Simulation summary

Fr2RbCrF6 (Fm-3m); r2SCAN+U; electric field gradient (EFG) V$_{zz}$ at francium nuclei 0.00 ×10²¹ V/m²; electric field gradient (EFG) V$_{zz}$ at rubidium nuclei 0.00 ×10²¹ V/m²; electric field gradient (EFG) V$_{zz}$ at chromium nuclei 0.00 ×10²¹ V/m²; electric field gradient (EFG) V$_{zz}$ at fluorine nuclei 7.25 ×10²¹ V/m²; electric field gradient asymmetry η at the fluorine nucleus 0.00
tetragonal Zr$_2$Cu$_2$Ga (P4/mbm, #127); r²SCAN; electric field gradient (EFG) V$_{zz}$ at zirconium nuclei -8.63 ×10²¹ V/m²; electric field gradient asymmetry η at the zirconium nucleus 0.42; abs(C$_Q$) for Zr 36.7 MHz; highest pure quadrupole resonance frequency of zirconium 10.7 MHz; electric field gradient (EFG) V$_{zz}$ at copper nuclei -1.76 ×10²¹ V/m²; electric field gradient asymmetry η at the copper nucleus 0.93
C6H6NO8PrS (P-1, No. 2); r2SCAN+rVV10; electric field gradient (EFG) V$_{zz}$ at nitrogen nuclei 4.10 ×10²¹ V/m²; electric field gradient asymmetry η at the nitrogen nucleus 0.05; abs(C$_Q$) for N 2.03 MHz; highest pure quadrupole resonance frequency of nitrogen 1.54 MHz; electric field gradient (EFG) V$_{zz}$ at sulfur nuclei -2.05 ×10²¹ V/m²; electric field gradient asymmetry η at the sulfur nucleus 0.86
tetragonal SrCu$_3$Si (P4/nmm, #129); r²SCAN; electric field gradient (EFG) V$_{zz}$ at strontium nuclei 0.96 ×10²¹ V/m²; electric field gradient asymmetry η at the strontium nucleus 0.00; abs(C$_Q$) for Sr 7.04 MHz; highest pure quadrupole resonance frequency of strontium 1.17 MHz; electric field gradient (EFG) V$_{zz}$ at silicon nuclei 1.24 ×10²¹ V/m²; electric field gradient asymmetry η at the silicon nucleus 0.00